Compound  Symmetry  Case  Functional  Remark  Result
PdBaH₄  No. 63  -  DFT (r2SCAN)  -  T_vis of a 10 nm film 78 %; spectral width of the indefinite-permittivity range 0.46 eV; ⟨ε2^inter⟩ (800–2500 nm) 11
Ag₅Pd₄  No. 71  biaxial ε∥ = +3%, (100) plane  DFT-PBEsol  doubtful  ΔE vs. the undeformed cell 20.59 meV/atom